Calculated properties

H2 S1 Zr1 in R3m
functional: r²SCAN
energy above the ground-state hull: 0.0 meV atom⁻¹
E_coh: 4.36 eV atom⁻¹
ρ: 4.59 g/cm³

Mg-Zr-Rh-In compound Mg2ZrRh4In in P4/mmm
functional: r²SCAN
remark: doubtful: the average over energy may be far from the value at the Fermi level itself, and can even change the other way
density of states within about 0.2 eV of the Fermi energy: 0.215 states/eV per atom

Rb4RuO4 (rubidium ruthenium oxide) in I4/m
functional: HSE06
theoretical min. direct gap: 2.20 eV

Ca4Sb2O(001) on top of MgF2(100)
functional: r2SCAN+rVV10 with HSE06 band edges
VBM of Ca4Sb2O relative to MgF2: 7.23 eV
CBM of Ca4Sb2O relative to MgF2: -1.03 eV

ordered Sr0.5Ca0.5O2 in P2/c
functional: HSE06
lowest q = 0 optical phonon frequency ν_opt (minus sign if imaginary): 98.81 cm^-1

LuAlO3 (lutetium aluminum oxide) in R-3c
functional: r²SCAN
O 2p PDOS per atom integrated over occupied states: 5.1
oxygen 2p band centre (filled states only, valence band top at zero): -2.45 eV

LaCe2SnO (lanthanum cerium tin oxide) in P4/mmm
functional: PBEsol+SOC
net magnetization: 0.3 μB per atom

sulvanite Cu3NbSe4 in P-43m
functional: r²SCAN
highest polar longitudinal optical phonon frequency: 320 cm^-1

Al4TiO8 (aluminum titanium oxide) in C2/m
functional: r²SCAN
Bader volume averaged over Al sites: 3.4 Å^3
Bader volume averaged over Ti sites: 6.7 Å^3
Bader volume averaged over O sites: 14.0 Å^3

La-Zn-Sn compound La2Zn3Sn in Fmmm
functional: r²SCAN
La 5d PDOS per atom integrated over occupied states: 2.5
mean energy of the filled lanthanum 5d states measured from the Fermi level: -1.86 eV
La 4f PDOS per atom integrated over occupied states: 0.1
mean energy of the filled lanthanum 4f states measured from the Fermi level: -1.37 eV
Zn 3d PDOS per atom integrated over occupied states: 9.9
mean energy of the filled zinc 3d states measured from the Fermi level: -7.35 eV

Ta4CoGe (tantalum cobalt germanide) in P4/mcc
functional: r²SCAN
ε2^inter(3 eV): 20
ε2^inter(5 eV): 12

matlockite-type SrClF in P4/nmm
functional: vdW-DF-cx
formation enthalpy: -3.4 eV atom⁻¹